DFT results

crystal, symmetry, case, method, result
IrMgSrGe2, "I-4m2, #119", "lead-for-germanium substitution (Pb(Ge)), 1 out of 10", r2SCAN+SOC, average DOS within approximately ±0.4 eV of the Fermi level 0.523 states/eV per atom
Ti2ZrScP2, "I4mm, #107", "arsenic-for-phosphorus substitution (As(P)) (next to 4 Sc, 4 Ti and 1 Zr), 1 out of 10", DFT-PBEsol, average DOS within approximately ±0.4 eV of the Fermi level 0.718 states/eV per atom
InMn4Hf, "F-43m, #216", "neutral indium antisite on the hafnium site (In(Hf)), 24-site supercell", DFT-HSE06, average DOS within approximately ±0.4 eV of the Fermi level 0.402 states/eV per atom; degree of spin polarisation around E_F 1.29 %; maximum atom-resolved spin moment 3.619 μB
ordered SnS0.25Se1.5Te0.25, "P3m1, #156", +1.5% [11-20] uniaxial strain, HSE06+D3(BJ), average DOS within approximately ±0.4 eV of the Fermi level 0.101 states/eV per atom
ErCuSi, P63/mmc, "neutral Si-on-Cu antisite, 24-atom cell", DFT-PBEsol, average DOS within approximately ±0.4 eV of the Fermi level 1.689 states/eV per atom; degree of spin polarisation around E_F -76.28 %; maximum atom-resolved spin moment 2.598 μB
ordered Hf0.5Ti0.5WO4, "Cmmm, #65", cell parameters taken from HfZr2TiO8, DFT-PBEsol, average DOS within approximately ±0.4 eV of the Fermi level 0.514 states/eV per atom
Ba2IrBiO6, P-1, -, GAM, average DOS within approximately ±0.4 eV of the Fermi level 0.367 states/eV per atom; degree of spin polarisation around E_F -79.35 %; maximum atom-resolved spin moment 1.104 μB
Pb3CdSe4, I4/mmm, I4/mmm order, DFT-PBEsol, average DOS within approximately ±0.4 eV of the Fermi level 0.098 states/eV per atom; energy relative to the P4/mmm ordering 1.682 meV per atom